r2SCAN run on Hf3N4Zr (Pm-3m) (remark: doubtful: two programs disagree under PBEsol) finished: unit cell volume = 92.98 Å³, number of formula units Z = 1, volume per atom = 11.62 Å³
r2SCAN run on Co2MnRe (Cmcm) finished: unit cell volume (Z = 4) = 199.7 Å³
PBE+D2 run on Li3NbS2Te2 (Cmm2) finished: unit cell volume (16 atoms) = 471.6 Å³
PET-OMat-S (machine-learned potential) run on Ge7Pb (P3m1) finished: cell volume = 209.9 Å³, number of formula units Z = 1
r²SCAN+U run on ZrTiO3 (P-1) finished: unit cell volume (10 atoms) = 122.2 Å³
r2SCAN run on S6Sn5 (C2/m) finished: cell volume (22 atoms) = 588.9 Å³
PBEsol run on LiRu3Si2 (P6/mmm) finished: unit cell volume = 92.38 Å³, number of atoms in the cell = 6, volume per atom = 15.40 Å³
HISS run on MgNiPdSc (F-43m) finished: unit cell volume (16 atoms) = 255.0 Å³, volume per atom = 15.94 Å³
r2SCAN run on palladium triphosphide (PdP3) (Im-3) finished: unit cell volume = 547.5 Å³, number of atoms in the cell = 32
r²SCAN+U run on Ni2O5S (I41/amd) finished: unit cell volume (32 atoms) = 349.1 Å³
PBE run on CoGe2Ni (Pmn21) finished: unit cell volume (8 atoms) = 107.8 Å³
CHGNet 0.3.0 (machine-learned potential) run on HfSnO4 (P21212) finished: volume of the unit cell (Z = 2) = 149.0 Å³